First-principles data

When orthorhombic TaVO5 (100) with a monoclinic molybdenum dioxide (100) overlayer, fit 2 is calculated with r2SCAN+rVV10 (remark: this method failed a lab check: work of separation), the interface separation energy is 0.633 J m-2.
When I4/mmm RbAgO(110) on C2/c Ta2O5(100), fit 2 is calculated with r2SCAN+rVV10, the interface separation energy is 1.13 J m-2, the minimum distance across the interface d_min is 2.17 Å and the interface dipole barrier is -4.61 eV.
When P21/c SrBiO3(011) on Pnna BiNbO4(010) is calculated with r2SCAN+rVV10, the interface separation energy is 1.17 J m-2, the minimum distance across the interface d_min is 2.12 Å and the interface dipole barrier is -0.58 eV.
When rhombohedral gallium oxide (0001) with a corundum-type Mg4Nb2O9 (0001) overlayer is calculated with r2SCAN+rVV10, the interface separation energy is 2.96 J m-2, the minimum distance across the interface d_min is 2.06 Å and the interface dipole barrier is -2.86 eV.
When copper (111) on top of Pb-ended tetragonal perovskite-type lead titanate (100) is calculated with r2SCAN+rVV10 (remark: this method failed a lab check: a work of adhesion's change between two substrates), the work of interfacial separation per unit area is 0.820 J m-2, the Wad (capped at 2γ_metal) is 0.822 J m-2 and the equilibrium contact angle is 124 °.
We ran r2SCAN+rVV10 on orthorhombic calcium zirconate (010) with a rock-salt nickel oxide (100) overlayer and found that its interface separation energy is 1.86 J m-2, its minimum distance across the interface d_min is 2.05 Å and its interface dipole barrier is -0.05 eV.
We ran r2SCAN+rVV10 on fcc copper (111) with a monoclinic Sr2Ru3O10 (100) overlayer, fit 2 and found that its interface separation energy is 1.45 J m-2, its minimum distance across the interface d_min is 1.89 Å and its work function difference (Sr2Ru3O10 minus Cu) is -0.676 eV.
When tetragonal Ba2ZnN2 (001) with a cubic AuZn (110) overlayer is calculated with r2SCAN+rVV10 (remark: this method failed a lab check: work of separation), the interface separation energy is 0.932 J m-2.
We ran r2SCAN+rVV10 on titanium dioxide (101) [P42/mnm] with an ilmenite-type calcium stannate (0001) overlayer and found that its interface separation energy is 0.68 J m-2, its minimum distance across the interface d_min is 2.46 Å and its interface dipole barrier is -1.05 eV.
When rhombohedral sodium lutetium sulfide (0001) with an orthorhombic KAs (010) overlayer, fit 2 is calculated with r2SCAN+rVV10, the interface separation energy is 0.574 J m-2, the minimum distance across the interface d_min is 2.81 Å and the interface dipole barrier is 1.31 eV.
When rhombohedral RbSmS2 (0001) with a cubic Mg3NF3 (100) overlayer is calculated with r2SCAN+rVV10, the interface separation energy is 0.38 J m-2, the minimum distance across the interface d_min is 2.64 Å and the interface dipole barrier is 1.16 eV.
When Rh(111) on WO3(−101) (monoclinic tungsten trioxide structure) is calculated with r2SCAN+rVV10 (remark: this method failed a lab check: a work of adhesion's change between two substrates), the work of interfacial separation per unit area is 0.740 J m-2, the Wad (capped at 2γ_metal) is 0.744 J m-2 and the equilibrium contact angle is 136 °.
When monoclinic gallium oxide (100) with an orthorhombic Sr3P4 (110) overlayer is calculated with r2SCAN+rVV10, the interface separation energy is 0.721 J m-2, the minimum distance across the interface d_min is 2.34 Å and the interface dipole barrier is -0.527 eV.
When cubic barium oxide (100) with a cubic yttrium phosphide (100) overlayer is calculated with r2SCAN+rVV10 (remark: this method failed a lab check: work of separation), the interface separation energy is 1.15 J m-2.
We ran r2SCAN+rVV10 on orthorhombic Ba2ZnAs2 (010) with a body-centered cubic tungsten (100) overlayer, fit 2 (remark: this method failed a lab check: work of separation) and found that its interface separation energy is 1.56 J m-2.
We ran r2SCAN+rVV10 on cubic potassium oxide (111) with an α-CaF2 (111) overlayer and found that its interface separation energy is 0.185 J m-2, its minimum distance across the interface d_min is 2.88 Å and its interface dipole barrier is -0.0588 eV.
When triclinic CaGe2O5 (10-1) with an orthorhombic magnesium silicon nitride (010) overlayer is calculated with r2SCAN+rVV10, the interface separation energy is 2.06 J m-2, the minimum distance across the interface d_min is 1.64 Å and the interface dipole barrier is -1.18 eV.
We ran r2SCAN+rVV10 on tetragonal InGaAs2 (100) [zincblende (110)] with a cubic barium zirconate (110) overlayer and found that its interface separation energy is 1.24 J m-2, its minimum distance across the interface d_min is 1.93 Å and its interface dipole barrier is -1.47 eV.
When tetragonal copper indium diselenide (110) with a cubic sodium chloride (100) overlayer is calculated with r2SCAN+rVV10, the interface separation energy is 0.299 J m-2, the minimum distance across the interface d_min is 2.70 Å and the interface dipole barrier is -1.38 eV.
When Fm-3m LiI(110) on F-43m ZnTe(110), fit 2 is calculated with r2SCAN+rVV10, the interface separation energy is 0.534 J m-2, the minimum distance across the interface d_min is 2.78 Å and the interface dipole barrier is -0.414 eV.
We ran r2SCAN+rVV10 on cubic scandium monoselenide (100) with a monoclinic niobium diantimonide (001) overlayer and found that its interface separation energy is 1.57 J m-2, its minimum distance across the interface d_min is 2.61 Å and its work function difference (NbSb2 minus ScSe) is 0.59 eV.
We ran r2SCAN+rVV10 on hexagonal beryllium oxide (10-10) with a hexagonal nickel antimonide (10-10) overlayer (remark: this method failed a lab check: work of separation) and found that its interface separation energy is 0.35 J m-2.
We ran r2SCAN+rVV10 on monoclinic bismuth vanadate (11-1) with an orthorhombic bismuth niobate (110) overlayer, fit 2 and found that its interface separation energy is 0.714 J m-2, its minimum distance across the interface d_min is 2.17 Å and its interface dipole barrier is 0.431 eV.
We ran r2SCAN+rVV10 on I41/amd ZrSiO4(100) on I-42d CuInSe2(101) and found that its interface separation energy is 0.335 J m-2, its minimum distance across the interface d_min is 2.20 Å and its interface dipole barrier is -0.00766 eV.
When cubic calcium sulfide (100) with a tetragonal thorium oxysulfide (001) overlayer, fit 2 is calculated with r2SCAN+rVV10, the interface separation energy is 0.336 J m-2, the minimum distance across the interface d_min is 3.31 Å and the interface dipole barrier is 0.113 eV.
We ran r2SCAN+rVV10 on rhombohedral bismuth selenide (0001) with a hexagonal ZrNi3 (10-10) overlayer (remark: this method failed a lab check: work of separation) and found that its interface separation energy is 1.82 J m-2.
We ran r2SCAN+rVV10 on rhodium (001) on top of delafossite-type PdCoO2 (01−11) and found that its work of interfacial separation per unit area is 2.73 J m-2, its Wad (capped at 2γ_metal) is 2.73 J m-2, its equilibrium contact angle is 96 ° and its interface spacing is 1.45 Å.
We ran r2SCAN+rVV10 on face-centered cubic gold (110) with a tetragonal pentamolybdenum trisilicide (110) overlayer and found that its interface separation energy is 3.21 J m-2, its minimum distance across the interface d_min is 2.50 Å and its work function difference (Mo5Si3 minus Au) is -0.655 eV.
When hexagonal boron nitride (0001) with a cubic indium phosphide (110) overlayer is calculated with r2SCAN+rVV10, the interface separation energy is 0.25 J m-2, the minimum distance across the interface d_min is 3.40 Å and the interface dipole barrier is 0.29 eV.
We ran r2SCAN+rVV10 on zircon-type hafnium silicate (101) with an α-Ti3AlC2 (0001) overlayer (remark: this method failed a lab check: work of separation) and found that its interface separation energy is 1.78 J m-2.
When cubic silicon (100) with a skutterudite iridium triarsenide (100) overlayer is calculated with r2SCAN+rVV10, the interface separation energy is 2.28 J m-2, the minimum distance across the interface d_min is 2.31 Å and the interface dipole barrier is 0.671 eV.
When Pnma SrCaGe(100) on Fm-3m MgO(100) is calculated with r2SCAN+rVV10, the interface separation energy is 0.421 J m-2, the minimum distance across the interface d_min is 2.65 Å and the interface dipole barrier is 0.576 eV.